First-principles data

| Formula | Symmetry | Theory | Calculated bandgap [eV] |
|---|---|---|---|
| HgBeTe2 | I-42d | GW (G₀W₀@HSE06) | 2.22 |
| SnCdMg2Se4 | Pmmm | DFT (r2SCAN) | 0.00 |
| IrRu2Ti3 | P4/mmm | DFT (r2SCAN) | 0.00 |
| gamma-nickel orthosilicate | - | BEEF-vdW | 1.42 |